Crystal, Symmetry, Case, Functional, Result
BeTa4B7, P-6m2, pair: B Be, "a learned potential, in random cells that it relaxed and DFT didn't", ordering energy by a learned potential 6 meV per atom
Co4SrSi2P10, Pnnm, -, DFT (r2SCAN), volume 14.1 Å³/atom
Si2CS2, I-4m2, -, HSEsol, calculated band gap 1.35 eV
indium(I) sulfide, P-3m1, -, r2SCAN+rVV10, magnetic moment 0.00 μB/atom
ZnCoNb4, P4/mcc, -, DFT (PBEsol), density 8.69 g/cm³; states at Fermi level 0.96 per eV per atom
BaSrHf2O6, P4/mmm, -, DFT (PBEsol), electron effective mass 0.46 m_e
InGaAsBi (11-20) surface, R3m, 11.0 Å film, DFT (PBEsol), surface energy 0.46 J/m2
Be3O2F2, Cmc21, -, r2SCAN+rVV10, volume 8.0 Å³/atom